DFT results

Calculations on Co2 Pd1 Si6 (P-3m1, no. 164) with DFT-r2SCAN yield a density of electronic states g(E) within roughly 0.2 eV on either side of the Fermi level of 0.238 states/eV per atom.
Calculations on Fe2 Ni1 Pt1 (I4/mmm, no. 139) with DFT-PBE yield a density of electronic states g(E) within roughly 0.2 eV on either side of the Fermi level of 0.625 states/eV per atom, an average electron speed at the Fermi level of 4.353 10⁵ m/s, a spin polarization near the Fermi level of -47.24 % and a largest atomic spin magnetic moment of 2.789 Bohr magnetons.
With DFT-PBEsol, we obtain for Al2 Li3 (R-3m, no. 166) (on the lattice of Li3In2) a density of electronic states g(E) within roughly 0.2 eV on either side of the Fermi level of 0.221 states/eV per atom.
With DFT (LDA), we obtain for Ag1 Al1 (I41/amd, no. 141) a density of electronic states g(E) within roughly 0.2 eV on either side of the Fermi level of 0.349 states/eV per atom and an average electron speed at the Fermi level of 9.961 10⁵ m/s.
With DFT (LDA), we obtain for Al1 Cu1 (R-3m, no. 166) a density of electronic states g(E) within roughly 0.2 eV on either side of the Fermi level of 0.303 states/eV per atom.
Calculations on Nb2ZrCN2 (P3m1) with DFT-PBE yield a density of electronic states g(E) within roughly 0.2 eV on either side of the Fermi level of 0.436 states/eV per atom.
Calculations on Hf1 Si1 W1 (P3m1, no. 156) with DFT-PBEsol yield a density of electronic states g(E) within roughly 0.2 eV on either side of the Fermi level of 0.479 states/eV per atom, an average electron speed at the Fermi level of 3.544 10⁵ m/s, a GH of 37.26 GPa, a Hill-averaged Young's modulus of 104.0 GPa, a c11 of 213.4 GPa and a c12 of 117.5 GPa.
With PBE+rVV10L, we obtain for Au1 Hf2 (I4/mmm, no. 139) (+1.6% biaxial strain in the (001) plane) a density of electronic states g(E) within roughly 0.2 eV on either side of the Fermi level of 0.404 states/eV per atom, an average electron speed at the Fermi level of 4.352 10⁵ m/s, a total energy per atom referenced to zero strain of 4.466 meV/atom and an average in-plane stress (σxx + σyy)/2 (tensile > 0) of 2.171 GPa.
Calculations on β-MoB2 with DFT-PBEsol yield a density of electronic states g(E) within roughly 0.2 eV on either side of the Fermi level of 0.307 states/eV per atom, an intraband plasma frequency ωp (isotropic average) of 6.234 eV, a ħω_p,ab of 5.521 eV, a c-axis Drude plasma frequency of 7.460 eV, a mean ρ0 × λ over crystal directions of 8.720 10⁻¹⁶ Ω m² and a (ρλ)_ab of 10.30 10⁻¹⁶ Ω m².
With PW91, we obtain for As3 Mo1 Ta1 W1 (P3m1, no. 156) a density of electronic states g(E) within roughly 0.2 eV on either side of the Fermi level of 0.522 states/eV per atom.
With DFT-r2SCAN, we obtain for Hf1 N1 Nb1 (P3m1, no. 156) a density of electronic states g(E) within roughly 0.2 eV on either side of the Fermi level of 0.219 states/eV per atom, an average electron speed at the Fermi level of 4.053 10⁵ m/s, a GH of 122.4 GPa, a Hill-averaged Young's modulus of 310.8 GPa, a c11 of 405.9 GPa and a c12 of 143.0 GPa.
Calculations on a Hf1 In2 Zr1(010) slab (P21/m, no. 11) (10.2 Å film) with DFT-PBEsol yield a density of electronic states g(E) within roughly 0.2 eV on either side of the Fermi level of 0.778 states/eV per atom.
Calculations on Al1 Cu1 Ti2 (P4/mmm, no. 123) with DFT-PBEsol yield a density of electronic states g(E) within roughly 0.2 eV on either side of the Fermi level of 0.873 states/eV per atom, an average electron speed at the Fermi level of 2.706 10⁵ m/s, a GH of 64.29 GPa, a Hill-averaged Young's modulus of 165.7 GPa, a c11 of 183.4 GPa and a c12 of 91.73 GPa.
Calculations on rock-salt ZrC with revPBE yield a density of electronic states g(E) within roughly 0.2 eV on either side of the Fermi level of 0.151 states/eV per atom and an average electron speed at the Fermi level of 5.647 10⁵ m/s.
Calculations on alpha-Ta2C with DFT-PBEsol yield a density of electronic states g(E) within roughly 0.2 eV on either side of the Fermi level of 0.233 states/eV per atom, a GH of 150.8 GPa, a Hill-averaged Young's modulus of 382.0 GPa, a c11 of 495.9 GPa, a c12 of 169.5 GPa and a c13 of 149.9 GPa.
Calculations on B2 AgCd (-1.2% uniaxial strain along [111]) with rev-vdW-DF2 yield a density of electronic states g(E) within roughly 0.2 eV on either side of the Fermi level of 0.248 states/eV per atom and an average electron speed at the Fermi level of 15.67 10⁵ m/s.